yttrium rhodium nickel boride (YRh2NiB) (No. 123), -2% uniaxial strain along [100]; GGA-PBEsol; lowest optical phonon at the zone centre (negative if imaginary) 88.44 cm⁻¹